Simulation summary

Q: What does revPBE give for hexagonal Pd2Ge (P-62m)?
A: The unit-cell volume is 141.3 Å³ and the number of atoms in the cell is 9.

Task: estimate the PET-MAD-S 1.6 (machine-learned potential) result for YSc2InN4 (I-4m2).
Answer: unit-cell volume (Z = 2) 201.0 Å³ and volume per atom 12.56 Å³

Task: estimate the r2SCAN result for Ca2NiO6Ti (C2/m).
Answer: unit-cell volume (Z = 2) 209.6 Å³

Q: What does PBEsol give for zircon-type scandium vanadate?
A: The unit-cell volume (24 atoms) is 279.6 Å³ and the volume per atom is 11.65 Å³.